r²SCAN shifted to the HSE06 gap predicts that Mg2V2O7 [C2/c] has an energy at which direct absorption first reaches 1 per micrometre of 4.85 eV, a calculated absorption edge offset above Eg of 0.12 eV, an energy at which direct absorption first reaches 10 per micrometre of 4.99 eV, a linear absorption coefficient (direct transitions, 589 nm) of 0.00 per μm and a theoretical maximum power conversion efficiency of a 0.5 μm thick solar cell from direct absorption of 0.0 %.
r²SCAN+rVV10 shifted to the HSE06 gap gives C18H16O4 [P-1] an energy at which direct absorption first reaches 1 per micrometre of 3.57 eV, a calculated absorption edge offset above Eg of 0.25 eV, an energy at which direct absorption first reaches 10 per micrometre of 3.62 eV, a linear absorption coefficient (direct transitions, 589 nm) of 0.00 per μm and a theoretical maximum power conversion efficiency of a 0.5 μm thick solar cell from direct absorption of 1.2 %.
r²SCAN+rVV10 shifted to the HSE06 gap gives Eu2HI2F [P-4m2] an energy at which direct absorption first reaches 1 per micrometre of 3.08 eV, a calculated absorption edge offset above Eg of 0.12 eV, an energy at which direct absorption first reaches 10 per micrometre of 3.43 eV, a linear absorption coefficient (direct transitions, 589 nm) of 0.00 per μm and a theoretical maximum power conversion efficiency of a 0.5 μm thick solar cell from direct absorption of 3.6 %.
r²SCAN shifted to the HSE06 gap gives Na3Zn2AuO6 [C2/m] an energy at which direct absorption first reaches 1 per micrometre of 3.48 eV, a calculated absorption edge offset above Eg of 0.24 eV, an energy at which direct absorption first reaches 10 per micrometre of 3.60 eV, a linear absorption coefficient (direct transitions, 589 nm) of 0.00 per μm and a theoretical maximum power conversion efficiency of a 0.5 μm thick solar cell from direct absorption of 1.4 %.
r²SCAN+U shifted to the HSE06 gap predicts that Pb2CoTeO6 [P-1] has an energy at which direct absorption first reaches 1 per micrometre of 4.03 eV, a calculated absorption edge offset above Eg of 0.66 eV, an energy at which direct absorption first reaches 10 per micrometre of 4.36 eV, a linear absorption coefficient (direct transitions, 589 nm) of 0.00 per μm and a theoretical maximum power conversion efficiency of a 0.5 μm thick solar cell from direct absorption of 0.1 %.
r²SCAN shifted to the HSE06 gap predicts that Ba3Ti2O7 [I4/mmm] has an energy at which direct absorption first reaches 1 per micrometre of 3.48 eV, a calculated absorption edge offset above Eg of 0.09 eV, an energy at which direct absorption first reaches 10 per micrometre of 4.12 eV, a linear absorption coefficient (direct transitions, 589 nm) of 0.00 per μm and a theoretical maximum power conversion efficiency of a 0.5 μm thick solar cell from direct absorption of 1.0 %.
r²SCAN shifted to the HSE06 gap gives Mg3Ti2O7 [Cmc21] an energy at which direct absorption first reaches 1 per micrometre of 4.70 eV, a calculated absorption edge offset above Eg of 0.15 eV, an energy at which direct absorption first reaches 10 per micrometre of 4.86 eV, a linear absorption coefficient (direct transitions, 589 nm) of 0.00 per μm and a theoretical maximum power conversion efficiency of a 0.5 μm thick solar cell from direct absorption of 0.0 %.
r²SCAN shifted to the HSE06 gap gives KLaP2S6 [P21/c] an energy at which direct absorption first reaches 1 per micrometre of 4.01 eV, a calculated absorption edge offset above Eg of 0.06 eV, an energy at which direct absorption first reaches 10 per micrometre of 4.21 eV, a linear absorption coefficient (direct transitions, 589 nm) of 0.00 per μm and a theoretical maximum power conversion efficiency of a 0.5 μm thick solar cell from direct absorption of 0.0 %.
r²SCAN+rVV10 shifted to the HSE06 gap predicts that AuAlBr3Cl [P1] has an energy at which direct absorption first reaches 1 per micrometre of 4.43 eV, a calculated absorption edge offset above Eg of 0.92 eV, an energy at which direct absorption first reaches 10 per micrometre of 5.30 eV, a linear absorption coefficient (direct transitions, 589 nm) of 0.00 per μm and a theoretical maximum power conversion efficiency of a 0.5 μm thick solar cell from direct absorption of 0.0 %.
r²SCAN shifted to the HSE06 gap gives PbPtF6 [R-3m] an energy at which direct absorption first reaches 1 per micrometre of 4.51 eV, a calculated absorption edge offset above Eg of 0.65 eV, an energy at which direct absorption first reaches 10 per micrometre of 6.78 eV, a linear absorption coefficient (direct transitions, 589 nm) of 0.00 per μm and a theoretical maximum power conversion efficiency of a 0.5 μm thick solar cell from direct absorption of 0.0 %.
r²SCAN+rVV10 shifted to the HSE06 gap gives CsInBrCl [R3m] an energy at which direct absorption first reaches 1 per micrometre of 3.68 eV, a calculated absorption edge offset above Eg of 0.18 eV, an energy at which direct absorption first reaches 10 per micrometre of 4.35 eV, a linear absorption coefficient (direct transitions, 589 nm) of 0.00 per μm and a theoretical maximum power conversion efficiency of a 0.5 μm thick solar cell from direct absorption of 0.6 %.
r²SCAN+U shifted to the HSE06 gap gives MgZnV4O10 [Amm2, no. 38] an energy at which direct absorption first reaches 1 per micrometre of 3.69 eV, a calculated absorption edge offset above Eg of 0.12 eV, an energy at which direct absorption first reaches 10 per micrometre of 4.13 eV, a linear absorption coefficient (direct transitions, 589 nm) of 0.00 per μm and a theoretical maximum power conversion efficiency of a 0.5 μm thick solar cell from direct absorption of 0.6 %.